DFT results

In1 Ni2 S2 Se1 in Cc was studied in r²SCAN, where its pressure derivative of the band gap equals -35.3 meV/GPa, its theoretical volume deformation potential of the band gap aV equals 2.20 eV, its theoretical slope of the minimum direct gap vs. ln(V/V0) equals 2.11 eV, its slope of ln(magnetic moment) vs. ln(volume) equals 1.49 and its bulk modulus (K) equals 62.3 GPa.
langasite Ba3Fe3TaSi2O14 was studied in r2SCAN+U, where its pressure derivative of the band gap equals -8.7 meV/GPa, its theoretical volume deformation potential of the band gap aV equals 0.80 eV, its theoretical slope of the minimum direct gap vs. ln(V/V0) equals 0.61 eV, its slope of ln(magnetic moment) vs. ln(volume) equals 0.06 and its bulk modulus (K) equals 92.1 GPa.
Cu1 Ni1 O8 S2 in P21/c was studied in r2SCAN+U, where its pressure derivative of the band gap equals -8.3 meV/GPa, its theoretical volume deformation potential of the band gap aV equals 0.58 eV, its theoretical slope of the minimum direct gap vs. ln(V/V0) equals 0.32 eV, its slope of ln(magnetic moment) vs. ln(volume) equals 0.01 and its bulk modulus (K) equals 70.4 GPa.
As2 Ca1 Cd2 in P-3m1 was studied in r²SCAN, where its pressure derivative of the band gap equals 57.2 meV/GPa, its theoretical volume deformation potential of the band gap aV equals -3.15 eV, its theoretical slope of the minimum direct gap vs. ln(V/V0) equals -3.15 eV and its bulk modulus (K) equals 55.1 GPa.
K4 Nb8 O34 P4 Si1 in P-4m2 was studied in r²SCAN, where its pressure derivative of the band gap equals 58.6 meV/GPa, its theoretical volume deformation potential of the band gap aV equals -5.16 eV, its theoretical slope of the minimum direct gap vs. ln(V/V0) equals -5.16 eV and its bulk modulus (K) equals 88.1 GPa.
Within r2SCAN+rVV10, C9H12O5 in P-1 is found to have a pressure derivative of the band gap of -67.2 meV/GPa, a theoretical volume deformation potential of the band gap aV of 0.96 eV, a theoretical slope of the minimum direct gap vs. ln(V/V0) of 0.98 eV and a bulk modulus (K) of 14.2 GPa.
Within r²SCAN, In1 Mg1 S4 V1 in Imma is found to have a pressure derivative of the band gap of -24.3 meV/GPa, a theoretical volume deformation potential of the band gap aV of 1.87 eV, a theoretical slope of the minimum direct gap vs. ln(V/V0) of 1.87 eV, a slope of ln(magnetic moment) vs. ln(volume) of 0.26 and a bulk modulus (K) of 77.1 GPa.
C2H6CdCl2N10 in P21/c was studied in r2SCAN+rVV10, where its pressure derivative of the band gap equals -133 meV/GPa, its theoretical volume deformation potential of the band gap aV equals 2.62 eV, its theoretical slope of the minimum direct gap vs. ln(V/V0) equals 2.05 eV and its bulk modulus (K) equals 19.6 GPa.